{"formula": "EuPb₃", "sg": "Pm-3m", "xc": "DFT-r2SCAN", "energy above the hull (EAH) [meV per atom]": 0.0, "atomization energy per atom [eV per atom]": 3.15, "D(EF) [per eV per atom]": 0.27, "bare Sommerfeld coefficient [mJ/(mol K²)]": 2.52, "density [g/cm3]": 10.71, "ΔHf (incl. SOC) [eV per atom]": -0.511, "lab value": "formation enthalpy -41.94 kcal/mol (AuCu3 type, 298 K, DTA)"}
{"formula": "La₂AuGa₂", "sg": "C2/m", "xc": "DFT-r2SCAN", "energy above the hull (EAH) [meV per atom]": 64, "atomization energy per atom [eV per atom]": 4.18, "D(EF) [per eV per atom]": 0.69, "bare Sommerfeld coefficient [mJ/(mol K²)]": 8.05, "density [g/cm3]": 8.01, "ΔHf (incl. SOC) [eV per atom]": -0.803}
{"formula": "HfCuSi₂", "sg": "P4/nmm", "xc": "DFT-r2SCAN", "energy above the hull (EAH) [meV per atom]": 8, "atomization energy per atom [eV per atom]": 5.37, "D(EF) [per eV per atom]": 0.34, "bare Sommerfeld coefficient [mJ/(mol K²)]": 3.24, "density [g/cm3]": 8.22, "ΔHf (incl. SOC) [eV per atom]": -0.474}
{"formula": "Sc₄CS₃", "sg": "I4/mmm", "xc": "DFT-r2SCAN", "energy above the hull (EAH) [meV per atom]": 75, "atomization energy per atom [eV per atom]": 5.87, "D(EF) [per eV per atom]": 0.36, "bare Sommerfeld coefficient [mJ/(mol K²)]": 6.80, "density [g/cm3]": 3.60}